When trigonal Ti2SnO6 (P-31m) is calculated with r2SCAN+U, the incompressibility is 221 GPa.